Formula, Space group, Functional, Remark, Result, lab value
CsSn2(AsO4)3, R-3c, r2SCAN meta-GGA, has imaginary modes, most negative phonon frequency -74 1/cm; highest phonon frequency ω_max 1007 1/cm, -
Sr2Rh4InGe3, P-4m2, r2SCAN meta-GGA, -, formation energy from the elements -0.72 eV/atom, -
C3H7N9O, P21/c, r2SCAN+rVV10, -, nearest-neighbour H–N distance 1.03 Å; nearest-neighbour C–N distance 1.29 Å; distance between nearest nitrogen atoms 1.31 Å; nearest-neighbour C–O distance 1.37 Å, -
Li4Ge3SiO10, P1, r2SCAN meta-GGA, -, shear modulus μ 34.6 GPa; Young's modulus 87.3 GPa; Poisson coefficient 0.26; ρ_calc 3.23 g/cc; bulk modulus 57.5 GPa; AU 0.59, "Li2(Si0.25Ge0.75)2O5 (alloy, orthorhombic, Aem2): density = 3.3 g/cm³ (single crystal, directly measured density)"